First-principles data

| compound | space group | system | method | result |
|---|---|---|---|---|
| Cu2Au5Al | Pbam | (041) surface | r²SCAN | work function 4.98 eV |
| Ti8VSn2 | #71 | - | r²SCAN | states at the Fermi level per eV per atom of its element (Ti 3d) 0.82; states at the Fermi level per eV per atom of its element (V 3d) 0.36; states at the Fermi level per eV per atom of its element (Sn 5s) 0.007; states at the Fermi level per eV per atom of its element (Sn 5p) 0.11 |
| BaPtS2 | Cmcm | - | r²SCAN+rVV10 | electron density of states mass 0.70 m_e; effective density of conduction states at 300 K 1.5e+19 per cm³; distance to the next conduction band 0.64 eV; hole mass 0.77 m_e; hole density of states mass 3.3 m_e; effective density of valence states at 300 K 1.5e+20 per cm³ |
| HgZnSe2 | R3m | - | r²SCAN | r2SCAN gap without the coupling 0.26 eV |
| SrGe2 (strontium digermanide) | #62 | - | r²SCAN | mean electron mass 0.44 m_e |
| CaCu2F8 | #97 | - | r²SCAN shifted to the HSE06 gap | refractive index at long wavelengths 1.63; electronic permittivity 2.66; refractive index at 589 nm 1.67; birefringence at long wavelengths 0.133; birefringence at 589 nm 0.148; Abbe number 22 |
| C-type VP3O9 | Cc | - | HSE | sizes of the largest moments within atomic spheres (V) 1.57 μB |
| film of KI(110) on AgAlTe2(110) | - | - | r²SCAN+rVV10 with HSE06 band edges | valence offset (film less substrate) -1.86 eV; conduction offset (film less substrate) 0.886 eV |
| KPdVO4 | C2/m | (001) surface | r²SCAN+rVV10 | surface energy 0.35 J/m2 |
| L21 Rh2MnAl | - | - | r²SCAN | energy of formation -0.85 eV/atom |
| V2Co3Ir3 | #47 | - | r²SCAN | states at the Fermi level 0.47 per eV per atom |
| BaAu5 | #191 | V_Au^{0}, 2c position, (x, y, z) = (1/3, 2/3, 0), gold-rich regime | r²SCAN | unrelaxed formation energy 0.71 eV |